Simulation summary

Task: estimate the r2SCAN+rVV10 result for tetragonal Ca₂As₂Te (space group I4/mmm).
Answer: conventional cell volume (Z = 2) 253.0 Å³

Task: estimate the BEEF-vdW result for SrUO4 (space group R-3m).
Answer: conventional cell volume (hexagonal axes) 256.0 Å³ and number of atoms in the cell 18

Q: What does PET-OMAD-S (machine-learned potential) give for In4GaAs2Sb3 (space group R3m)?
A: The conventional cell volume (hexagonal axes) is 924.4 Å³ and the number of formula units Z is 3.

Q: What does r2SCAN+rVV10 give for triclinic Y₆PdBr₁₀ (space group P-1)?
A: The conventional cell volume (17 atoms) is 523.4 Å³.

Q: What does r²SCAN give for cubic LiTiPtIn (space group F-43m)?
A: The conventional cell volume is 253.3 Å³ and the number of atoms in the cell is 16.

Q: What does PET-OMat-S (machine-learned potential) give for orthorhombic La₂ZrNbGe₂ (space group Immm)?
A: The conventional cell volume is 296.8 Å³, the number of formula units Z is 2 and the volume per atom is 24.74 Å³.

Q: What does r²SCAN give for trigonal PdAuGaSb (space group P3m1)?
A: The conventional cell volume is 79.33 Å³, the number of formula units Z is 1 and the volume per atom is 19.83 Å³.

Task: estimate the r²SCAN result for Pd3CuH4 (space group Pm-3m).
Answer: conventional cell volume (8 atoms) 66.32 Å³

Q: What does r2SCAN+rVV10 give for monoclinic Rb₂ZnBiH (space group P2₁/m)?
A: The conventional cell volume (10 atoms) is 326.1 Å³ and the volume per atom is 32.61 Å³.

Q: What does r2SCAN+SOC give for Sc3BiC (space group R-3m)?
A: The conventional cell volume (hexagonal axes) is 283.8 Å³, the number of formula units Z is 3 and the volume per atom is 18.92 Å³.

Task: estimate the r2SCAN+U+rVV10 result for cubic Cu₅FeO₈ (space group F-43m).
Answer: conventional cell volume (56 atoms) 559.4 Å³ and volume per atom 9.990 Å³

Task: estimate the GGA-PBEsol result for tetragonal Rh₈Co (space group I4/mmm) (remark: not the ground state).
Answer: conventional cell volume 237.3 Å³ and number of formula units Z 2